Simulation summary

| Compound | Space group | Theory | Result |
|---|---|---|---|
| SrMgAgZn | R3m | r²SCAN | unit cell volume (hexagonal axes) 311.6 Å³; number of formula units Z 3 |
| U3Fe2Si7 | Cmmm | r²SCAN | volume of the unit cell 394.6 Å³; number of atoms in the cell 24 |
| Hf4Ta8CuC10 | P2/m | r²SCAN | unit-cell volume (Z = 1) 284.5 Å³; volume per atom 12.37 Å³ |
| Cd3Hg2SeTe4 | Imm2 | Stillinger-Weber (force field) | unit cell volume 652.5 Å³; number of atoms in the cell 20 |
| Ti3TaC2N2 | R-3m | r²SCAN | volume of the unit cell (hexagonal axes) 241.9 Å³; number of formula units Z 3 |
| MnFeIrSi | F-43m | r²SCAN | unit cell volume (Z = 4) 197.8 Å³ |
| RuIr3GeSi3 | R3 | GGA-PBEsol | cell volume V (hexagonal axes) 320.1 Å³; number of atoms in the cell 24; volume per atom 13.34 Å³ |
| Zr2Co2Cu | C2/c | HISS | volume of the unit cell 307.1 Å³; number of formula units Z 4 |
| wurtsalt ZnZrN2 | P3m1 | r²SCAN | unit cell volume (4 atoms) 49.12 Å³ |
| Mn5Cr | Cmmm | GGA-PBEsol | volume of the conventional unit cell (12 atoms) 127.2 Å³ |
| NaMg2InSe4 | I-42m | r²SCAN | unit cell volume 452.5 Å³; number of formula units Z 2 |
| CS2 | P42/mnm | HSE06+D3 | conventional cell volume 186.1 Å³; number of formula units Z 2 |